First-principles data

cubic WMo3 [Fm-3m, cubic] | PBEsol + spin-orbit coupling | superconducting gap 0.043 meV | London penetration depth 32 nm | coherence length 2700 nm | Sommerfeld coefficient with phonon enhancement 7.3 mJ/(K² mol of formula units) | states of both spins at Fermi level 0.56 per eV per atom | plasma energy 7.3 eV
cubic protactinium dioxide (PaO2) [Fm-3m, cubic] | r2SCAN meta-GGA | superconducting gap 0.047 meV | London penetration depth 73 nm | coherence length 930 nm | Sommerfeld coefficient with phonon enhancement 6.1 mJ/(K² mol of formula units) | states of both spins at Fermi level 0.63 per eV per atom | plasma energy 3.2 eV
orthorhombic Pd3Te2 [Cmcm, orthorhombic] | r2SCAN meta-GGA | superconducting gap 0.46 meV | gap spread 48 % | London penetration depth 54 nm | coherence length 150 nm | Sommerfeld coefficient with phonon enhancement 11 mJ/(K² mol of formula units) | states of both spins at Fermi level 0.52 per eV per atom
trigonal PdAuBi2 [P-3m1, trigonal] | PBEsol + spin-orbit coupling | superconducting gap 0.068 meV | London penetration depth 44 nm | coherence length 1700 nm | Sommerfeld coefficient with phonon enhancement 5.6 mJ/(K² mol of formula units) | states of both spins at Fermi level 0.40 per eV per atom | plasma energy 5.4 eV
tetragonal Ir3Si [I4/mcm, tetragonal] | r2SCAN meta-GGA | superconducting gap 0.20 meV | gap spread 47 % | London penetration depth 94 nm | coherence length 160 nm | Sommerfeld coefficient with phonon enhancement 10 mJ/(K² mol of formula units) | states of both spins at Fermi level 0.71 per eV per atom
shandite-type Rh3Pb2Se2 | r2SCAN meta-GGA | superconducting gap 0.091 meV | London penetration depth 92 nm | coherence length 550 nm | Sommerfeld coefficient with phonon enhancement 10 mJ/(K² mol of formula units) | states of both spins at Fermi level 0.41 per eV per atom | plasma energy 2.6 eV
tetragonal LaAuSb2 [P4/nmm, tetragonal] | r2SCAN meta-GGA | superconducting gap 0.032 meV | gap spread 200 % | London penetration depth 52 nm | coherence length 4500 nm | Sommerfeld coefficient with phonon enhancement 2.9 mJ/(K² mol of formula units) | states of both spins at Fermi level 0.22 per eV per atom
Y2Au [Pnma] | r2SCAN meta-GGA | superconducting gap 0.065 meV | London penetration depth 100 nm | coherence length 570 nm | Sommerfeld coefficient with phonon enhancement 8.9 mJ/(K² mol of formula units) | states of both spins at Fermi level 0.87 per eV per atom | plasma energy 2.4 eV
ScNiSi [Pnma] | r2SCAN meta-GGA | superconducting gap 0.022 meV | London penetration depth 68 nm | coherence length 2700 nm | Sommerfeld coefficient with phonon enhancement 4.2 mJ/(K² mol of formula units) | states of both spins at Fermi level 0.43 per eV per atom | plasma energy 3.4 eV
monoclinic Nb2VC2 [C2/m, monoclinic] | r2SCAN meta-GGA | superconducting gap 0.043 meV | London penetration depth 60 nm | coherence length 1500 nm | Sommerfeld coefficient with phonon enhancement 6.4 mJ/(K² mol of formula units) | states of both spins at Fermi level 0.40 per eV per atom | plasma energy 3.8 eV
hexagonal BaTaS3 [P6_3/mmc, hexagonal] | PBEsol + spin-orbit coupling | superconducting gap 0.14 meV | London penetration depth 97 nm | coherence length 460 nm | Sommerfeld coefficient with phonon enhancement 4.5 mJ/(K² mol of formula units) | states of both spins at Fermi level 0.26 per eV per atom | plasma energy 2.5 eV
hexagonal BaMg6Ag4 [P-6m2, hexagonal] | r2SCAN meta-GGA | superconducting gap 0.075 meV | London penetration depth 52 nm | coherence length 1000 nm | Sommerfeld coefficient with phonon enhancement 24 mJ/(K² mol of formula units) | states of both spins at Fermi level 0.64 per eV per atom | plasma energy 4.6 eV